First-principles data

formula & symmetry & case & method & remark & result \\
\hline
SrAgGe2O6 & C2/c & - & DFT-r2SCAN & - & VB1–VB2 splitting in the spin channel of the VBM 0.00 eV \\
Ba₄As & Cm & - & r²SCAN+rVV10 & - & C44 5.7 GPa; C55 4.5 GPa; C66 7.2 GPa; C15 -4.2 GPa; C25 0.6 GPa; C35 4.5 GPa \\
CaAs₂O₆ & P6₃/mcm & T/K = 600 & DFT-r2SCAN & - & phonon thermal conductivity along the a axis 11 W/(m·K); κ_lat (b axis) 11 W/(m·K); c-axis lattice thermal conductivity 4.0 W/(m·K) \\
β-K2SO4-type thallous selenate & - & - & DFT-r2SCAN & - & elastic stiffness constant C33 29.4 GPa; elastic stiffness constant C44 6.1 GPa; elastic stiffness constant C66 8.8 GPa \\
CdGeAsP & Cc & electrons & HSE06+SOC & - & Seebeck coefficient α for a doping density of 1e+18/cm³ at 600 K -264 μV/K; Seebeck coefficient α for a doping density of 1e+19/cm³ at 600 K -107 μV/K \\
Ba3CaSe4 & Cmmm & - & DFT (LDA) & - & E_f -2.06 eV atom⁻¹ \\
Bi₃AgSr₃ & C2/m & - & r²SCAN+rVV10 & - & theoretical band gap in the presence of spin-orbit coupling 0.00 eV \\
AlZn₂Mo & P4/mmm & - & HISS & - & cell volume per atom 14.2 Å³/atom \\
Hf5Ta & P-62m & - & DFT-HSE06 & doubtful: it includes the strain energy of another functional's geometry & E_f 0.10 eV atom⁻¹ \\
Mn₂Sr₂P₂N & C2/m & - & DFT-r2SCAN & - & Vzz at the Sr nucleus 1.96 ×10²¹ V/m²; ηQ(Sr) 0.76; magnitude of CQ(Sr) 14.5 MHz; max. NQR freq. (Sr) 2.30 MHz; Vzz at the Mn nucleus -5.32 ×10²¹ V/m²; ηQ(Mn) 0.57 \\
PrKSiSe₄ & P2₁ & - & r²SCAN+rVV10 and r²SCAN & signs depend on the cell's orientation & piezoelectric polarisation per unit strain, e14 0.00 C m⁻²; piezoelectric polarisation per unit strain, e16 -0.04 C m⁻²; piezoelectric polarisation per unit strain, e21 0.11 C m⁻²; piezoelectric polarisation per unit strain, e22 0.54 C m⁻²; piezoelectric polarisation per unit strain, e23 -0.07 C m⁻²; piezoelectric polarisation per unit strain, e25 -0.01 C m⁻² \\
two-layer pseudowollastonite (CaSiO3) & C2/c & interstitial O & r²SCAN with HSE06 band edges & - & ZPL energy for electron capture by the 0 charge state 3.52 eV; Franck–Condon relaxation energy on electron trapping by the 0 charge state 4.14 eV \\
RbCs₂AsF₆ & Fm3̄m & - & r²SCAN+rVV10 & - & theoretical direct band gap 4.954 eV \\
barium oxide (100) on a tricalcium tungstate (101̄) substrate & - & - & r²SCAN+rVV10 & - & ideal work of separation (W_sep) 0.782 J m-2; shortest interatomic distance across the interface 2.29 angstrom; interfacial dipole energy -2.11 eV \\
amorphous Ta2O5 & - & interstitial Cu, mean over sites & DFT-HSE06 & this method missed its lab check; a learned potential made the glass; only 2 of 6 sites gave a value & vertical transition level (-1 → 0) relative to the valence band maximum 2.70 eV; -1 → 0 charge transition level below the conduction band bottom, atoms fixed in the relaxed structure of charge state -1 2.13 eV \\
ordered Mg₂.₅Zn₀.₅N₂ & Pmmn & - & DFT-r2SCAN & - & electron–LO-phonon coupling constant αe 0.752; electron polaron binding energy 47 meV; electron effective mass including polaronic renormalisation 0.21 mₑ; dimensionless Fröhlich hole–phonon coupling constant 2.44; Eb (hole polaron) 153 meV; m_pol (holes) 2.6 mₑ \\
AlZn₂Ni₃ & P3̄m1 & - & DFT-r2SCAN & - & volume-normalised absorption cross-section of a small spherical particle in water over 400–700 nm 29 μm²/μm³; volume-normalised absorption cross-section of a small spherical particle in water over 700–1350 nm 6.7 μm²/μm³ \\
AlAgMg₂Te₄ & I4̄2m & - & r²SCAN+rVV10 & - & hole conductivity effective mass (directional harmonic mean) 0.478 mₑ \\
InRaO₆I & P312 & - & HSE06+BSE & - & EB of the lowest-lying direct exciton 1.214 eV; refractive index at 589 nm including excitonic effects 1.877 \\
AlGaHgSiAs₄ & I4̄ & - & r²SCAN+rVV10 & - & bulk elastic modulus 74 GPa \\
V₂MnBaO₈ & C2/m & - & r²SCAN+U shifted to the HSE06 gap & - & refractive index n at 19° from [100] (λ = 589 nm) 2.15; refractive index at 589 nm for light polarized along b 2.19; index of refraction at 589 nm for light polarized 23° from the c-axis 2.20 \\
Ru₂CoHfC & P4/mmm & - & DFT-r2SCAN & - & unscreened Drude ħω_p 2.90 eV; unscreened plasma energy (minimum over polarisation directions) 2.60 eV; lowest plasmon frequency 12.79 eV; fraction of incident sunlight absorbed by an opaque specimen 50 %; visible light transmission (VLT) through a 10 nm film 21 %; spectral extent of optical hyperbolicity 0.00 eV \\
K₃BAs₂ & C2/c & barium atom occupying a potassium lattice site, Wyckoff position 8f (0.2, 0.45, 0.98), at the chemical potential limit most favorable to the defect & r²SCAN+rVV10 with HSE06 band edges & further charges may be stable & charge-state +1 formation energy (EF at the VB maximum) 0.51 eV \\
cadmium tin phosphide (110) with an AlInP₂ (100) [zincblende (110)] overlayer & - & - & r²SCAN+rVV10 with HSE06 band edges & not checked against measurements & valence band offset (film relative to the substrate) -0.36 eV; conduction band offset (film relative to the substrate) 0.62 eV \\
spinel MgY₂S₄ & - & sulfur vacancy, defect formation energy minimized over growth conditions & r²SCAN with HSE06 band edges & further charges may be stable & charge-state +2 formation energy (EF at the VB maximum) -2.63 eV; charge-state +1 formation energy (EF at the VB maximum) -0.43 eV; charge-state 0 formation energy (EF at the VB maximum) 2.29 eV \\
Bi₂Mg₂Ba & P3̄m1 & iron atom occupying a magnesium lattice site & r²SCAN+rVV10 with HSE06 band edges & - & spectral width of the emission at T = 300 K (h⁺ capture, initial q = -1) 0.21 eV \\
ordered CaMg₀.₅Zn₃.₅ & P4̄m2 & - & DFT-r2SCAN & - & real part ε1 of the complex permittivity for 633 nm light -17; imaginary permittivity ε″ at 633 nm 8.7 \\
Y8Pt3Te4S & R-3m & - & r²SCAN+rVV10 & - & mean ε2 over 800–2500 nm (interband only, no Drude term) 18 \\
Sn₁₃Rh₄Nd₃ & Pm3̄n & - & DFT-r2SCAN & - & avg. Bader vol. (Nd) 20.8 Å³; avg. Bader vol. (Rh) 20.8 Å³; avg. Bader vol. (Sn) 24.4 Å³ \\
Co₂CaSbN & Cmcm & - & DFT-r2SCAN & - & E_f -0.43 eV atom⁻¹ \\
TiRhCoGa & I-4m2 & - & PET-OMat-S (machine-learned potential) & - & E_f -0.66 eV atom⁻¹ \\
Mo₁₄WV & Cmmm & - & DFT-r2SCAN & - & minimum V–Mo interatomic distance 2.70 angstrom; nearest-neighbour spacing d(Mo–Mo) 2.71 angstrom; minimum W–Mo interatomic distance 2.72 angstrom \\